Calculated properties

| compound | symmetry | functional | remark | result |
|---|---|---|---|---|
| LiY3SiS7 | P63 | r2SCAN+rVV10 | - | net moment 0.00 μB/formula unit |
| Hf4CrC2Te | P-6m2 | rMS-RPBEl | another spin order may be lower | total spin moment 3.07 μB per formula unit |
| Cs2NaBiBr6 | #164 | r2SCAN+rVV10 | - | net magnetic moment 0.00 μB/formula unit |
| Sc2Ni3 | #64 | r2SCAN meta-GGA | - | total magnetic moment 0.00 μB per formula unit |
| LaFe3O6 | #45 | r2SCAN meta-GGA | - | magnetic moment per formula unit 0.00 μB |
| ZnNiHfO4 | #74 | r2SCAN+U | - | total magnetic moment 0.00 μB per formula unit |
| MnFeIrSn | #47 | MS-B86bl | another spin order may be lower | magnetic moment 6.16 μB/formula unit |
| FePO4 | #5 | r2SCAN meta-GGA | - | net magnetisation per formula unit 0.00 μ_B |
| Ag15AuHg3In5 | C2/m | r2SCAN meta-GGA | - | magnetic moment 0.00 μB per formula unit |
| TlLaS2 | #166 | r2SCAN+rVV10 | - | total spin moment 0.00 μB per formula unit |
| K2MgGeS4 | I-42m | r2SCAN+rVV10 | - | magnetic moment 0.00 μB/formula unit |
| W2MnB2 | P4/mbm | r2SCAN+rVV10 | - | net magnetisation 0.00 μB per formula unit |
| YP12I3 | P-1 | r2SCAN+rVV10 | - | total magnetic moment per formula unit 0.00 μB |
| VO2 | #152 | DFT (PBE) | another spin order may be lower | total magnetic moment per formula unit 1.00 μB |
| CrFeB2 | #26 | DFT (PBEsol) | - | net magnetic moment 1.8 μB per formula unit |
| Fe5Al4Si | #123 | HSE06 hybrid DFT | doubtful: the cell isn't fully relaxed | net moment 11.41 μB/formula unit |